1. Mg2ZnP2 (P3m1): r2SCAN meta-GGA per-axis rms displacement of Mg atoms from equilibrium at 298 K 0.109 angstrom, per-axis rms displacement of Zn atoms from equilibrium at 298 K 0.107 angstrom, per-axis rms displacement of P atoms from equilibrium at 298 K 0.089 angstrom
2. ZnSi64 (P-43m): r2SCAN meta-GGA per-axis rms displacement of Zn atoms from equilibrium at 298 K 0.100 angstrom, per-axis rms displacement of Si atoms from equilibrium at 298 K 0.077 angstrom
3. cubic PaPt5 (F-43m): r2SCAN meta-GGA per-axis rms displacement of Pa atoms from equilibrium at 298 K 0.072 angstrom, per-axis rms displacement of Pt atoms from equilibrium at 298 K 0.095 angstrom
4. tetragonal Ba(OH)Br·2H2O (P4/nmm): r2SCAN+rVV10 per-axis rms displacement of Ba atoms from equilibrium at 298 K 0.114 angstrom, per-axis rms displacement of O atoms from equilibrium at 298 K 0.136 angstrom, per-axis rms displacement of H atoms from equilibrium at 298 K 0.188 angstrom, per-axis rms displacement of Br atoms from equilibrium at 298 K 0.128 angstrom
5. rhombohedral CrS2 (chromium disulfide) (R3m): r2SCAN+rVV10 per-axis rms displacement of Cr atoms from equilibrium at 298 K 0.076 angstrom, per-axis rms displacement of S atoms from equilibrium at 298 K 0.083 angstrom
6. orthorhombic Sr2InGaO5 (Cmc2_1): r2SCAN meta-GGA per-axis rms displacement of Sr atoms from equilibrium at 298 K 0.079 angstrom, per-axis rms displacement of In atoms from equilibrium at 298 K 0.068 angstrom, per-axis rms displacement of Ga atoms from equilibrium at 298 K 0.069 angstrom, per-axis rms displacement of O atoms from equilibrium at 298 K 0.083 angstrom
7. triclinic CuSeO4·H2O (P-1): r2SCAN meta-GGA per-axis rms displacement of Cu atoms from equilibrium at 298 K 0.101 angstrom, per-axis rms displacement of H atoms from equilibrium at 298 K 0.177 angstrom, per-axis rms displacement of Se atoms from equilibrium at 298 K 0.089 angstrom, per-axis rms displacement of O atoms from equilibrium at 298 K 0.118 angstrom
8. Cu2MgSiS4 (Pmn21): r2SCAN meta-GGA per-axis rms displacement of Cu atoms from equilibrium at 298 K 0.121 angstrom, per-axis rms displacement of Mg atoms from equilibrium at 298 K 0.112 angstrom, per-axis rms displacement of Si atoms from equilibrium at 298 K 0.085 angstrom, per-axis rms displacement of S atoms from equilibrium at 298 K 0.094 angstrom